Computed values

intermetallic RhPdCuZn [F-43m, no. 216] | DFT-r2SCAN | volume of the unit cell 212.3 Å³ | number of formula units Z 4
TlIBr6 [R-3m] | WC | unit cell volume (hexagonal axes) 888.4 Å³ | number of formula units Z 3 | volume per atom 37.02 Å³
intermetallic Ta6HfRu [Cmmm, no. 65] | MACE-MPA-0 (machine-learned potential) | volume of the conventional unit cell (16 atoms) 287.2 Å³
Zn3(VO)2(PO4)4 [Fmm2, no. 42] | DFT-r2SCAN | volume of the unit cell 1390 Å³ | number of atoms in the cell 108 | volume per atom 12.87 Å³
InGa4As5 (indium gallium arsenide) [I-4m2, no. 119] | DFT-HSE06 | cell volume V 479.9 Å³ | number of formula units Z 2 | volume per atom 23.99 Å³
WC-type HfS [P-6m2] | DFT-r2SCAN | unit cell volume 34.25 Å³ | number of atoms in the cell 2
SrCa2Ga2As4 [C2/m] | PET-OMat-S (machine-learned potential) | unit cell volume (18 atoms) 489.5 Å³
platinum | DFT-PBE | unit-cell volume (4 atoms) 62.49 Å³